Simulation summary

Crystal; Space group; Method; Volume of the unit cell [Å³]; Number of atoms in the cell
monocalcium aluminate (CaAl2O4); P6322; r²SCAN; 186.1; 14
Sn3Ba4O10; Cmce; r²SCAN; 1112; 68